Within r²SCAN+rVV10, C34H26O4 (P-1) is found to have a distance to the next valence band of 0.44 eV.
La2NBr2F (Ibam) was studied in r2SCAN meta-GGA, where its distance to the next valence band equals 0.00 eV.
Within r²SCAN+rVV10, C10H7Br3N2O (P-1) is found to have a distance to the next valence band of 0.05 eV.
Within r²SCAN+rVV10, SrYbI4 (P2/m) is found to have a distance to the next valence band of 0.00 eV.